Simulation summary

formula & space group & method & result \\
\hline
ordered Mg0.125Zn0.875O & #12 & rigid-ion Morse (force field) & unit cell volume 291.6 Å³; number of atoms in the cell 32 \\
TiVIr6 & #187 & DFT-r2SCAN & unit cell volume (8 atoms) 112.3 Å³ \\
CdHg2Zn3Te6 & #157 & DFT-HSE06 & unit cell volume (Z = 1) 385.6 Å³ \\
Ni4Pt5 & #1 & DFT-r2SCAN & unit cell volume (Z = 1) 122.0 Å³ \\
MgCd3Te4 & #121 & r2SCAN+rVV10+SOC & unit cell volume 548.5 Å³; number of formula units Z 2; volume per atom 34.28 Å³ \\
NiRh2Cu5 & Pmmm & PET-OMat-S (machine-learned potential) & unit cell volume (8 atoms) 99.17 Å³ \\
CaRh3B2 & P6/mmm & DFT-r2SCAN & unit cell volume 78.06 Å³; number of atoms in the cell 6; volume per atom 13.01 Å³ \\
ordered Sn0.5Ge0.5Se2 & #82 & PET-OMat-S (machine-learned potential) & unit cell volume (12 atoms) 387.7 Å³; volume per atom 32.31 Å³ \\
VSn & #191 & SevenNet-l3i5 (machine-learned potential) & unit cell volume 119.4 Å³; number of atoms in the cell 6 \\
alpha-cristobalite SiO2 & P43212 & PET-OMAD-S (machine-learned potential) & unit cell volume (12 atoms) 178.1 Å³ \\
Ca3Fe2Si3O12 & Ia-3d & revPBE+D3 & unit cell volume (Z = 8) 1776 Å³ \\
GaSe & #194 & r2SCAN+D3(BJ) & unit cell volume 96.98 Å³; number of formula units Z 2; volume per atom 24.24 Å³ \\
RuNiCu9Al & #156 & DFT-PBEsol & unit cell volume 141.1 Å³; number of formula units Z 1 \\
Ca2LaInSe4 & #10 & DFT-PBEsol & unit cell volume (8 atoms) 219.2 Å³; volume per atom 27.40 Å³ \\
Ti4C2GeSn & #187 & DFT-r2SCAN & unit cell volume (8 atoms) 112.7 Å³ \\
Co2Pt6Cu5Ni3 & #5 & MACE-MPA-0 (machine-learned potential) & unit cell volume (Z = 2) 421.0 Å³; volume per atom 13.16 Å³ \\